First-principles data

At the r2SCAN+U+rVV10 level, CoRh2F11 (space group Iba2, No. 45) shows a cell volume (Z = 4) of 683.8 Å³. At the PET-OMAD-S (machine-learned potential) level, WMoN2 (space group Pmm2, No. 25) shows a cell volume V of 80.00 Å³ and a number of formula units Z of 2. According to r2SCAN, TiTaCo4Al2 (space group P4/mmm) has a cell volume V (8 atoms) of 101.0 Å³. According to BLYP, InAl3Sb4 (space group P-43m, No. 215) has a volume of the conventional unit cell of 266.9 Å³ and a number of formula units Z of 1. According to HSE06, LiCaRuGa3 (space group R3m, No. 160) has a unit cell volume (hexagonal axes) of 317.1 Å³ and a number of atoms in the cell of 18. At the r2SCAN level, SrMg2CrN4 (space group Pmn21, No. 31) shows a unit cell volume (Z = 2) of 218.2 Å³. At the HSE06+D3 level, Se2O (space group C2, No. 5) shows a cell volume V (6 atoms) of 132.6 Å³. At the PBEsol level, ZnSiO3 (space group R3c, No. 161) shows a volume of the unit cell (hexagonal axes) of 252.2 Å³, a number of atoms in the cell of 30 and a volume per atom of 8.407 Å³. According to r2SCAN+U, CaMn3O5 (space group P21/m, No. 11) has a cell volume V of 197.8 Å³, a number of atoms in the cell of 18 and a volume per atom of 10.99 Å³. At the r2SCAN+U level, MnVO(PO4) (space group C2/c, No. 15) shows a volume of the conventional unit cell (Z = 4) of 365.1 Å³. According to AM05, Ti3Ru4 (space group I4/mmm, No. 139) has a cell volume V of 197.8 Å³ and a number of formula units Z of 2. At the SevenNet-l3i5 (machine-learned potential) level, IrPd3 (space group P-6m2, No. 187) shows a volume of the unit cell (Z = 2) of 121.7 Å³. According to rev-vdW-DF2, TaGe (space group F-43m) has a unit cell volume of 199.5 Å³ and a number of atoms in the cell of 8. According to r2SCAN+U, CaCo5O10 (space group C2/c, No. 15) has a unit-cell volume (Z = 4) of 746.2 Å³ and a volume per atom of 11.66 Å³. According to PBE+D3(BJ), Pt2SSe2Te (space group Pm) has a unit cell volume of 122.5 Å³ and a number of atoms in the cell of 6. According to MACE-MPA-0 (machine-learned potential), LaY3Si6N8O6 (space group Cm, No. 8) has a volume of the conventional unit cell (48 atoms) of 588.3 Å³. According to r2SCAN+rVV10, BaMgI4 (space group I41/a, No. 88) has a unit cell volume (24 atoms) of 1005 Å³. At the r2SCAN+U level, Ni2(PO4)F (space group C2/c, No. 15) shows a volume of the conventional unit cell of 690.6 Å³ and a number of atoms in the cell of 64. According to LDA, Ba2SrSiCl2 (space group Immm) has a volume of the conventional unit cell (12 atoms) of 369.8 Å³. At the r2SCAN+U level, Ag2PbPuCl8 (space group P-1, No. 2) shows a unit cell volume (Z = 1) of 341.3 Å³ and a volume per atom of 28.44 Å³. According to r2SCAN, TiMo (space group Pm-3m, No. 221) has a cell volume V (Z = 1) of 31.36 Å³. According to LDA, In5AlN6 (space group Cm, No. 8) has a unit cell volume of 345.8 Å³ and a number of atoms in the cell of 24. According to HSEsol, La2SiN3 (space group Cmce, No. 64) has a unit-cell volume (Z = 8) of 693.1 Å³. At the r2SCAN+rVV10 level, La6FeTl2 (space group C2/m, No. 12) shows a cell volume V of 554.9 Å³ and a number of atoms in the cell of 18. At the r2SCAN+rVV10 level, Li3GdBr6 (space group C2) shows a cell volume V of 517.4 Å³, a number of atoms in the cell of 20 and a volume per atom of 25.87 Å³. At the PBE+D4 level, orthorhombic MgSiN2 (remark: doubtful: the cell isn't fully relaxed) shows a unit cell volume of 171.4 Å³ and a number of formula units Z of 4. According to r2SCAN, Rb3AgBe2F8 (space group P-3m1) has a cell volume (14 atoms) of 220.9 Å³ and a volume per atom of 15.78 Å³. According to HSE12s, Y2GaSi (space group Pm, No. 6) has a volume of the conventional unit cell (4 atoms) of 91.43 Å³. According to r2SCAN, Cs2TiMo3O12 (space group P1, No. 1) has a unit-cell volume (Z = 1) of 378.4 Å³ and a volume per atom of 21.02 Å³. According to PBEsol, Mg3Hg2SeTe4 (space group R3m) has a cell volume (hexagonal axes) of 973.2 Å³ and a number of formula units Z of 3. According to LDA, BiSbSSe2 (space group C2/m, No. 12) has a volume of the conventional unit cell of 510.4 Å³ and a number of atoms in the cell of 20. According to r2SCAN, CuIrPt2Ni4Al8 (space group C2/m) has a unit cell volume (Z = 2) of 411.4 Å³.